compound & space group & theory & vibrational entropy S$_{vib}$ at T = 50 K [J/(mol K)] & vibrational entropy S$_{vib}$ at T = 100 K [J/(mol K)] & vibrational entropy S$_{vib}$ at T = 200 K [J/(mol K)] & vibrational entropy S$_{vib}$ at T = 298 K [J/(mol K)] & vibrational entropy S$_{vib}$ at T = 600 K [J/(mol K)] & vibrational entropy S$_{vib}$ at T = 1000 K [J/(mol K)] \\
\hline
SrNiSn$_3$ & I4mm & r2SCAN meta-GGA & 32.0 & 86.5 & 161.5 & 209.0 & 295.0 & 358.0 \\
Y$_2$NiPdO$_6$ & P2$_1$/c & r2SCAN+U & 9 & 42 & 121 & 191 & 343 & 465 \\
BaCrP$_2$O$_7$ & P$\bar{1}$ & r2SCAN+U & 19 & 60 & 139 & 205 & 353 & 481 \\
VW$_3$Se$_8$ & P$\bar{6}$m2 & r2SCAN+rVV10 & 32 & 112 & 260 & 366 & 566 & 718 \\
kesterite Cu$_2$ZnSnSe$_4$ & - & r2SCAN meta-GGA & 44.8 & 119.2 & 232.0 & 306.4 & 442.4 & 544.0 \\
PtGeSeS2 & C2/m & r2SCAN+rVV10 & 19.5 & 52.5 & 111.0 & 153.5 & 235.5 & 298.5 \\
AgAlSeS & Cc & r2SCAN meta-GGA & 24.8 & 55.6 & 104.0 & 138.0 & 204.0 & 254.0 \\
Ag$_6$SnF$_{12}$ & R$\bar{3}$ & r2SCAN meta-GGA & 108 & 264 & 505 & 671 & 986 & 1224 \\
CoC2N4H2 & Pnnm & r2SCAN meta-GGA & 8.1 & 31.5 & 84.6 & 129.6 & 234.0 & 325.8 \\
cubic CaMn$_7$O$_{12}$ & - & r2SCAN+U & 16 & 76 & 232 & 372 & 678 & 922 \\
Rb3PbCl5 & Pnma & r2SCAN+rVV10 & 78.3 & 183.6 & 322.2 & 407.7 & 563.4 & 676.8 \\
CaZn$_2$(O$_2$)(PO$_4$)$_2$ & C2/c & r2SCAN meta-GGA & 38 & 108 & 230 & 326 & 532 & 708 \\
CaNiGe & P4/nmm & r2SCAN meta-GGA & 10.2 & 34.5 & 75.6 & 102.9 & 153.9 & 191.7 \\
ullmannite-type PdSbS & P213 & r2SCAN meta-GGA & 10.5 & 34.5 & 74.4 & 101.7 & 152.4 & 190.2 \\
BaNiGe & Pnma & r2SCAN meta-GGA & 20.1 & 51.0 & 93.9 & 121.8 & 172.8 & 210.9 \\
Ba$_2$Ca$_2$Cu$_3$HgO$_8$ & P4/mmm & r2SCAN meta-GGA & 40 & 125 & 290 & 416 & 670 & 869 \\